- MgPtPdGa (Pmmm): DFT (r2SCAN) unit cell volume (4 atoms) 59.74 Å³
- SnGe3S4 (C2/m): AM05 unit cell volume 325.1 Å³, number of formula units Z 2, volume per atom 20.32 Å³
- Na3BiCo2O6 (C2/m): PBE+U unit cell volume (Z = 2) 288.7 Å³
- gray tin (Sn): DFT (r2SCAN) unit cell volume 283.0 Å³, number of atoms in the cell 8
- CoZrSe (P4/nmm): r2SCAN+rVV10 unit cell volume (6 atoms) 110.8 Å³
- ZrRuAs (P-62m): DFT (r2SCAN) unit cell volume 147.7 Å³, number of formula units Z 3, volume per atom 16.41 Å³
- CuAu-ordered AlGaN2 (P-4m2): DFT (PBE) unit cell volume 44.82 Å³, number of atoms in the cell 4, volume per atom 11.20 Å³
- CoCr2O4 (F-43m): MACE-MPA-0 (machine-learned potential) unit cell volume 600.7 Å³, number of formula units Z 8
- BiAuHfTe4 (C2/m): r2SCAN+rVV10 unit cell volume 916.7 Å³, number of formula units Z 4
- Rb3WO3F3 (R3): DFT (r2SCAN) unit cell volume (hexagonal axes, Z = 3) 571.2 Å³
- RbScS2 (P63/mmc): DFT (PBEsol) unit cell volume (8 atoms) 188.0 Å³
- TiZn5Sb (P4/mmm): LAK unit cell volume (Z = 1) 127.3 Å³, volume per atom 18.18 Å³
- CeHf3O8 (P-1): hybrid DFT (HSE06) unit cell volume 293.3 Å³, number of formula units Z 2
- VNiGa2 (P4/mmm): PET-OMat-S (machine-learned potential) unit cell volume (Z = 1) 52.94 Å³
- MoB (I41/amd): DFT (r2SCAN) unit cell volume (Z = 8) 164.7 Å³
- Au2S (Pn-3m): DFT (PBEsol) (remark: doubtful) unit cell volume (6 atoms) 146.7 Å³
- GdW2N4 (Pmm2): DFT (r2SCAN) unit cell volume (14 atoms) 174.2 Å³, volume per atom 12.44 Å³
- Ni3MnO4 (I4/mmm): r2SCAN+U unit cell volume 153.4 Å³, number of formula units Z 2
- MoRuNiAl (F-43m): hybrid DFT (HSE06) (remark: doubtful) unit cell volume 218.0 Å³, number of formula units Z 4
- CaYZn4 (Imm2): DFT (r2SCAN) unit cell volume (12 atoms) 241.7 Å³, volume per atom 20.14 Å³
- BaCaCdAs2 (Cmc21): DFT (r2SCAN) unit cell volume (Z = 4) 569.5 Å³
- FeCoPt6Cu8 (P-1): PET-OMat-S (machine-learned potential) unit cell volume (16 atoms) 215.0 Å³
- V5CoSi2 (P-4m2): PET-OMat-S (machine-learned potential) unit cell volume 100.5 Å³, number of atoms in the cell 8, volume per atom 12.56 Å³
- Ga3Ge2 (C2/m): DFT (r2SCAN) unit cell volume 3366 Å³, number of atoms in the cell 160, volume per atom 21.04 Å³